DFT results

At the GGA-PBEsol level, ZnAl2SiN4 (Pm, #6) shows a cell volume V (8 atoms) of 83.22 Å³.
According to HSE, BaCaZn4O6 (C2/m, #12) has a cell volume V of 303.1 Å³ and a number of formula units Z of 2.
According to BEEF-vdW, Cu3BiSe4 (I-42m, #121) has a unit cell volume (Z = 2) of 397.2 Å³ and a volume per atom of 24.83 Å³.
At the HSE level, K2NaP (P63/mmc, #194) shows a volume of the unit cell (8 atoms) of 244.3 Å³ and a volume per atom of 30.54 Å³.
According to GGA-PBEsol, delta-MoN (P63mc, #186) has a cell volume of 157.2 Å³ and a number of formula units Z of 8.
According to GGA-PBEsol, Pt3SSe3Te2 (Cm) has a cell volume of 378.5 Å³, a number of atoms in the cell of 18 and a volume per atom of 21.03 Å³.
According to r²SCAN, La4AlN3 (P4/nmm, #129) has a unit cell volume (16 atoms) of 338.9 Å³ and a volume per atom of 21.18 Å³.
At the r²SCAN level, Zn3Cu (P63/mmc, #194) shows a unit cell volume of 105.3 Å³ and a number of atoms in the cell of 8.
According to r²SCAN, InGaAl2P4 (R3m, #160) has a volume of the conventional unit cell (hexagonal axes, 24 atoms) of 520.0 Å³.
At the GGA-PBEsol level, Ti3AlC (Pm-3m) shows a unit cell volume (5 atoms) of 71.02 Å³.
According to r2SCAN+rVV10, MgHg2Se3 (Imm2) has a volume of the conventional unit cell (Z = 2) of 335.3 Å³.
According to HSE, Ta2NbAsB2 (Amm2, #38) has a volume of the unit cell of 168.6 Å³, a number of formula units Z of 2 and a volume per atom of 14.05 Å³.
According to r²SCAN, orthorhombic CsSrCl3 (Pnma, #62) has a unit cell volume (20 atoms) of 712.0 Å³.
According to PET-MAD-S 1.6 (machine-learned potential), A7 Sb has a unit cell volume (hexagonal axes, 6 atoms) of 190.1 Å³.
According to PET-OMat-S (machine-learned potential), TaRu (P4/nmm, #129) has a conventional cell volume of 64.86 Å³, a number of formula units Z of 2 and a volume per atom of 16.22 Å³.
At the r²SCAN level, ScAl3 (P63/mmc, #194) shows a volume of the unit cell (8 atoms) of 137.6 Å³ and a volume per atom of 17.20 Å³.